Computed values

HSE12 predicts that Sn2Si2CGe3 (space group Amm2) (at a pressure of 2 GPa) has a theoretical energy band gap of 0.00 eV.

EV93 predicts that Ga2AsBi(110) (space group I-42d) (19.1 Å thick) has a theoretical energy band gap of 0.37 eV.

DFT-PBEsol predicts that Ba2AuCu(11-20) (space group R3m) (9.1 Å thick) has a theoretical energy band gap of 0.00 eV.

hybrid DFT (HSE06) gives CsRb3Cd4O2Se4 (space group P1) a theoretical energy band gap of 2.42 eV.

Experimentally, BeO (P63mc) has a band gap of 10.6 eV. hybrid DFT (HSE06) predicts that β-beryllium oxide has a theoretical energy band gap of 9.14 eV.

DFT (r2SCAN) gives NbRh6In5 (space group Cmmm) a theoretical energy band gap of 0.00 eV.

hybrid DFT (HSE06) predicts that W(PO4)2 (space group P-3m1) has a theoretical energy band gap of 3.10 eV.

hybrid DFT (HSE06) predicts that CeLuK2F8 (space group P4/mmm) has a theoretical energy band gap of 3.88 eV.

As measured, CaI2 (P-3m1) has a band gap of 6.0 eV. r2SCAN+rVV10 gives calcium iodide (CaI2) (space group P42/mnm) a theoretical energy band gap of 3.75 eV.

hybrid DFT (HSE06) predicts that CsRbFe2Se4 (space group C2) has a theoretical energy band gap of 2.08 eV.

hybrid DFT (HSE06) gives 3R-zirconium dichloride a theoretical energy band gap of 1.39 eV.

DFT (r2SCAN) predicts that CePtSn (space group P-62m) has a theoretical energy band gap of 0.00 eV.

r2SCAN+U gives CuPtF6 (space group P-1) a theoretical energy band gap of 1.80 eV.

In the lab, YVO4 (I41/amd) shows a band gap of 3.8 eV. DD-RSH-CAM with spin-orbit coupling gives zircon-type yttrium orthovanadate a theoretical energy band gap of 6.11 eV.

HSE06+D3(BJ) predicts that HfSe (space group P4/nmm) has a theoretical energy band gap of 0.00 eV.

r2SCAN+SOC gives Ca2Pt2Cd (space group C2/m) a theoretical energy band gap of 0.00 eV.